r2SCAN meta-GGA gives Fe₆Pd₁₂Zn (R-3, No. 148) a site moments (Fe) of 3.37 μB.
r2SCAN+rVV10 gives Br₆SSr₄ (P4₂/nmc, No. 137) a nearest neighbours (Sr–S) of 2.86 Å and a nearest neighbours (Sr–Br) of 3.05 Å.
DFT-LDA gives germanium substituting for gallium (Ge(Ga)) in Al₃Ga₂InP₆ (P1, No. 1) (substitution level 1/6) (remark: doubtful: it includes the strain energy of another functional's geometry) a substitution energy of 1.48 eV.
r2SCAN+rVV10 gives the (21-31) surface of Fe12As5 (R32) a surface energy of 1.50 J/m2.
r2SCAN meta-GGA gives LaZnPO (P4/nmm) an electron effective mass of 0.28 m_e.
r2SCAN meta-GGA predicts that Y3CuIn3Ge2 (P-62m) has a field gradient Vzz (Y) of 1.99 ×10²¹ V/m², a field gradient's asymmetry (Y) of 0.10, a field gradient Vzz (Cu) of -2.09 ×10²¹ V/m², a field gradient's asymmetry (Cu) of 0.00, a quadrupole coupling size (Cu) of 11.1 MHz and a highest NQR line (Cu) of 5.56 MHz.
HSE06 hybrid DFT gives a tin-vacancy complex (V(Si)–Sn(Si)) in Si (remark: shallow levels aren't counted) a highest stable charge of 1 e and a lowest stable charge of -2 e.
r2SCAN + spin-orbit coupling predicts that negative charge carriers (e⁻) in AgErGe (P-62m, No. 189) (remark: The undoped crystal's own electrons and holes change the coefficient by 10 μV/K or more up to 10²⁰ per cm³ at 300 K, up to 10²¹ at 600 K and up to 10²¹ at 900 K, and the second set's often at heavier doping and lower temperature too. Those values hang on the overlap, and on giving electrons and holes the same relaxation time. r2SCAN can close a real gap. In the DFT code and without spin-orbit coupling, HSE06 gives these bands no gap) has a Seebeck coefficient at 600 K (doping 1e+18 per cm³) of -15 μV/K, a Seebeck coefficient at 600 K (doping 1e+19 per cm³) of -16 μV/K, a Seebeck coefficient at 600 K (doping 1e+20 per cm³) of -21 μV/K and a Seebeck coefficient at 600 K (doping 1e+21 per cm³) of -28 μV/K.